Computed values

Crystal & Symmetry & System & Method & Barrier height for migration [eV] \\
\hline
Rb6Cl5 & C2/m & Cl migration by the vacancy mechanism, charge: -1, path: the easiest & r2SCAN+rVV10 on a learned potential's paths & 0.94 \\